First-principles data

revTPSS predicts that Pb2SSe (P4/mmm, tetragonal) has a volume of the unit cell of 111.9 Å³ and a number of atoms in the cell of 4.

r²SCAN predicts that Hf2N (P-3m1) has a volume of the unit cell of 46.49 Å³, a number of formula units Z of 1 and a volume per atom of 15.50 Å³.

LDA predicts that Pb3S2Se (P3m1, trigonal) has a volume of the unit cell of 194.0 Å³, a number of atoms in the cell of 6 and a volume per atom of 32.34 Å³.

PBEsol+U gives delafossite AgScO2 a volume of the unit cell (hexagonal axes) of 162.3 Å³ and a number of formula units Z of 3.